Simulation summary

Compound	Space group	Case	Method	Result
Zr5Sn3O	P63/mcm	-	DFT (r2SCAN)	atomic volume 19.8 Å3/atom
Cu2CrTe4	I-42m, No. 121	-	r²SCAN+rVV10	ρ × λ (worst axis) 151 ×10⁻¹⁶ Ω m²
Fe9Co7	Pm-3m	-	DFT (r2SCAN)	averaged Fe self-IFC 197 N/m; averaged Co self-IFC 196 N/m
Rb2Ag2HfTe4	C222, No. 21	-	r²SCAN+rVV10	zz component of the Rb electric-field-gradient tensor in its principal axis system -1.38 ×10²¹ V/m²; quadrupole asymmetry parameter for rubidium 0.61; magnitude of CQ(Rb) 4.45 MHz; highest nuclear quadrupole resonance frequency of rubidium 2.36 MHz; zz component of the Hf electric-field-gradient tensor in its principal axis system -1.50 ×10²¹ V/m²; quadrupole asymmetry parameter for hafnium 0.19
BaPd2In2	P4/nmm, No. 129	-	DFT (r2SCAN)	net magnetization 0.00 Bohr magnetons per atom
InGaN2	Pmc21, No. 26	n-type conduction	PBEsol on HSE06 bands	conductivity effective mass along a at 300 K 0.14 m_e; conductivity effective mass m*b (300 K) 0.15 m_e; conductivity effective mass along the c axis at 300 K 0.14 m_e
Ti6Cd2Cu	Fmmm, No. 69	-	DFT (r2SCAN)	lowest optical phonon frequency at Γ (imaginary shown as negative) 86.04 1/cm
Zr5HgIn4	P4/mmm, No. 123	-	DFT (r2SCAN)	⟨V_Bader⟩(Zr) 18.1 Å^3; ⟨V_Bader⟩(Hg) 25.6 Å^3; ⟨V_Bader⟩(In) 25.4 Å^3
SnB3O6	R3, No. 146	-	DFT (r2SCAN)	bulk modulus B 33 GPa
SrCa5S6	C2/m, No. 12	-	PET-OMat-S (machine-learned potential)	lowest optical phonon frequency at Γ (imaginary shown as negative) 119.5 1/cm; lattice thermal conductivity at 300 K, averaged over x, y and z 7.791 W/mK; mean phonon thermal conductivity κph at 300 K, excluding phonon-isotope scattering 7.973 W/mK
PbZrO3	P21/c, No. 14	-	DFT (r2SCAN)	net magnetization 0.00 Bohr magnetons per atom
HfZrAuC	R3m, No. 160	-	DFT (r2SCAN)	net magnetization 0.20 Bohr magnetons per atom